Compound & Symmetry & Theory & Unit cell volume (hexagonal axes) [Å³] & Number of formula units Z \\
\hline
Zr$_{5}$Al$_{2}$C$_{3}$ & R-3m, rhombohedral & DFT (PBE) & 497.9 & 3 \\